| compound | space group | theory | maximum distance from Ru to its first-shell neighbors [Å] |
|---|---|---|---|
| C13H16Ru | P-1 | r2SCAN+D3(BJ) | 2.258 |